r2SCAN+rVV10 run on Au2RbCs (R-3m) finished: total magnetic moment = 0.00 μB per formula unit
LDA run on ScRuBi2O6 (P4/mmm) finished: magnetic moment = 0.00 μB per formula unit
MGGAC run on SnCuBaF6 (C2) (remark: another spin order may be lower) finished: magnetic moment = 1.00 μB per formula unit
r2SCAN+rVV10 run on TaWS (P4/nmm) finished: magnetic moment = 0.00 μB per formula unit
r2SCAN+rVV10 run on CeLa2Cs3Te6 (C2/m) finished: magnetic moment per formula unit = 1.00 μB
GGA-PBEsol run on PbMn2STe2 (Imm2) (remark: not the ground state) finished: net magnetic moment per formula unit = 9.83 μB
r2SCAN+U run on 2H-MnBaO3 (P63/mmc) finished: net moment = 0.00 μB/formula unit
BLYP run on Ni5Rh3 (Cmmm) finished: net moment per formula unit = 4.56 μB
r²SCAN run on Ca3BiCuTi3O12 (P1) finished: total magnetic moment = 0.00 μB/formula unit
r2SCAN+D4 run on HfAg2Br6 (R-3) finished: net moment = 0.00 μB per formula unit
HSE run on NiAs-type CrTe (remark: not the ground state) finished: magnetic moment = 0.00 μB/formula unit
r²SCAN run on Sc2MgO4 (Pnma) finished: net moment = 0.00 μB per formula unit
r²SCAN run on SiS4 (P-4c2) finished: total magnetic moment per formula unit = 0.00 μB
r²SCAN run on NiYbC2 (Amm2) (remark: the magnetic order is undecided) finished: net magnetic moment = 0.35 μB/formula unit
SCAN run on FeInLa2O6 (R-3) (remark: not the ground state) finished: magnetic moment per formula unit = 5.0 μB
r2SCAN+rVV10 run on elpasolite LuKCs2F6 finished: magnetic moment = 0.00 μB/formula unit
r²SCAN run on WAl2O5 (P-1) finished: net moment = 0.00 μB per formula unit
r²SCAN run on K7Ti7SbTe13 (P1) (remark: the magnetic order is undecided) finished: magnetic moment = 6.00 μB per formula unit
LDA run on ThAsS (P4/nmm) finished: net magnetic moment per formula unit = 0.00 μB
r2SCAN+U run on Mn3OsO6 (R3) finished: magnetic moment = 11.0 μB/formula unit
r²SCAN run on Fe3CuO (Pm-3m) (remark: another spin order may be lower) finished: total magnetic moment per formula unit = 7.52 μB
GGA-PBEsol run on GaMnAg2Se4 (Fmm2) (remark: another spin order may be lower) finished: net magnetic moment per formula unit = 4.0 μB
r2SCAN+rVV10 run on CdFeRhSc (F-43m) (remark: another spin order may be lower) finished: net magnetic moment per formula unit = 2.40 μB
r2SCAN+rVV10 run on MoNb3Cs3Te8 (P63/mmc) finished: magnetic moment = 0.00 μB/formula unit
r²SCAN run on alpha-SmB3O6 (remark: 4f moments left out) finished: magnetic moment = 0.00 μB per formula unit
r²SCAN run on Hf2MnAl3 (P63/mmc) finished: net moment per formula unit = 0.00 μB
r²SCAN run on FeZr3Si3 (C2/m) finished: total spin moment per formula unit = 0.00 μB
PBEsol+SOC run on Mn3MgOTe3 (C2) finished: magnetic moment per formula unit = 0.00 μB
r2SCAN+rVV10 run on Pt2LiTe3 (P-3m1) finished: total spin moment = 0.00 μB per formula unit
mBJ run on CrMg6LiO8 (P4/mmm) (remark: other calculations of this phase find no net moment) finished: magnetic moment per formula unit = 3.00 μB
GGA-PBEsol run on Cr4MgS6 (R-3) finished: magnetic moment = 0.14 μB/formula unit
r²SCAN run on Ga2Ir3S2 (R-3m) finished: net magnetic moment = 0.00 μB/formula unit